HISS+SOC run on Y₂SeO₅ (Aem2, No. 39) finished: theoretical band gap = 5.10 eV
HSE06+BSE run on calcium dioxide (CaO₂) (Cmcm, No. 63) finished: binding energy of the lowest direct exciton = 2.621 eV